At the GGA-PBEsol level, CrNi5 (P-62m) shows a total spin moment of 0.78 μB per formula unit.
According to r²SCAN, triclinic Ca2LaO6Ru (P-1) has a total magnetic moment of 0.00 μB/formula unit.
At the r²SCAN level, Mo3CoB3 (Cmcm) shows a total magnetic moment of 0.00 μB per formula unit.
According to r²SCAN+rVV10, orthorhombic GaNaSn2 (C222_1) has a total magnetic moment of 0.00 μB/formula unit.